Calculated properties

* InGaSe2 in P-3m1, trigonal: PBE+D3(BJ) cell volume V 215.4 Å³, number of formula units Z 2, volume per atom 26.93 Å³
* Na5H4F in R-3m, rhombohedral: PET-MAD-S 1.6 (machine-learned potential) unit cell volume (hexagonal axes, Z = 3) 396.6 Å³
* SrZn2P2 in I4/mmm, tetragonal: HSE06 cell volume 202.3 Å³, number of formula units Z 2, volume per atom 20.23 Å³
* BaEu2Cu6Al3 in C2/m, monoclinic: HSE06 unit cell volume 526.8 Å³, number of atoms in the cell 24
* ZrS in P4/nmm, tetragonal: PBEsol unit cell volume (Z = 2) 69.24 Å³
* BaZnIn3 in I-4m2: MACE-MPA-0 (machine-learned potential) unit cell volume (Z = 2) 287.8 Å³
* BaLa2Mg2In2 in R-3m, rhombohedral: r²SCAN conventional cell volume (hexagonal axes, 21 atoms) 693.6 Å³
* face-centered cubic Ru: PBEsol cell volume (4 atoms) 53.50 Å³
* CoNiCu in P-3m1, trigonal: PBEsol volume of the unit cell (6 atoms) 63.96 Å³, volume per atom 10.66 Å³
* LaFeSb2 in P4/nmm, tetragonal: PBEsol (remark: not the ground state; doubtful) unit cell volume (8 atoms) 186.8 Å³, volume per atom 23.35 Å³
* MgCd4Te5 in I-4: r²SCAN unit-cell volume (20 atoms) 698.6 Å³
* Ag2CaSiSSe3 in Cm, monoclinic: BEEF-vdW unit cell volume 430.2 Å³, number of atoms in the cell 16
* LaBiS3 in P21/m: r²SCAN cell volume (Z = 4) 528.2 Å³
* NbMoN2 in P-3m1, trigonal: LDA unit-cell volume (Z = 1) 40.33 Å³
* Ca2Pd7P4 in Pmn21, orthorhombic: r²SCAN unit cell volume (26 atoms) 430.8 Å³, volume per atom 16.57 Å³
* Ag3VS4 in Pmn21: r²SCAN unit cell volume (16 atoms) 353.3 Å³